Simulation summary

Compound & Space group & System & Functional & Result \\
\hline
Pd2CrO6 & P-1 & at 600 K & r²SCAN+rVV10 & lattice thermal conductivity (a) 15 W/(m K); lattice thermal conductivity (b) 5.5 W/(m K); lattice thermal conductivity (c) 7.9 W/(m K) \\
ZnZrO3 & I4/mcm & - & DFT-HSE06 & computed smallest direct gap 2.092 eV \\
monoclinic Ba$_{4}$P$_{2}$O & P2$_{1}$/c & - & DFT-r2SCAN & density 4.66 g/cm³; energy above competing phases -16 meV/atom; cohesive energy 4.23 eV/atom \\
monoclinic Ir$_{3}$Ni$_{3}$Cu & Cm & - & DFT-PBEsol & density of states within about 0.2 eV of the Fermi level 1.454 states/eV per atom \\
tetragonal Ta$_{5}$Ga$_{2}$Ge & I4/mcm & - & DFT-r2SCAN & mean interband ε2 from 800 to 2500 nm 35 \\
La2AgAl & P4/mmm & - & DFT-r2SCAN & absorption of a small sphere in water (400 to 700 nm) 19 μm²/μm³; absorption of a small sphere in water (700 to 1350 nm) 4.1 μm²/μm³ \\
triclinic Bi$_{4}$(P$_{2}$Se$_{6}$)$_{3}$ & P$\bar{1}$ & P-site vacancy, 2i site at (0.05, 0.16, 0.77), under the growth conditions most favorable for the defect & r²SCAN+rVV10 with HSE06 band edges & formation energy with Fermi level at valence band top (charge +3) 0.00 eV \\
Ti4Al2CO & Pmma & - & DFT-r2SCAN & volume 13.3 Å³/atom \\
monoclinic CrO$_{2}$Cl$_{2}$ & P2$_{1}$ & - & r²SCAN+rVV10 & formation energy -1.34 eV/atom \\
monoclinic Sc$_{6}$PN$_{2}$S$_{3}$ & C2/m & - & DFT-r2SCAN & states at the Fermi level 0.28 per eV per atom \\
Y2NiMnO6 & P21/c & - & r²SCAN+U & percent change of axes for 1 percent of volume (a) 0.35; percent change of axes for 1 percent of volume (b) 0.31; percent change of axes for 1 percent of volume (c) 0.35 \\
tetragonal ScAg$_{2}$ & I4/mmm & - & vdW-DF2 & volume 20.7 Å³/atom \\